Calculations on FeO6PuTl (C2/c) with r²SCAN+U yield an energy above the convex hull of 156 meV/atom and a calculated density of 8.32 g cm⁻³.

With r²SCAN+rVV10, we obtain for K2PaPuSe4 (P2/m) a magnetic moment per atom of 0.88 Bohr magnetons per atom.